Task: estimate the r2SCAN+rVV10 result for C$_{28}$H$_{26}$Si$_{2}$ (No. 2).
Answer: B/G 2.48, compressional wave velocity 3.49 km s⁻¹, shear sound velocity 1.79 km s⁻¹, average sound speed v$_{avg}$ 2.00 km s⁻¹, characteristic Debye temperature Θ 274 K and minimum lattice contribution to the thermal conductivity 0.83 W/(m·K)

Q: What does r2SCAN give for EuNi$_{2}$Ga$_{3}$ (No. 63) (remark: metallic, and in good metals electrons carry most of the heat)?
A: The B/G is 1.96, the compressional wave velocity is 4.56 km s⁻¹, the shear sound velocity is 2.51 km s⁻¹, the average sound speed v$_{avg}$ is 2.80 km s⁻¹, the characteristic Debye temperature Θ is 328 K and the minimum lattice contribution to the thermal conductivity is 0.83 W/(m·K).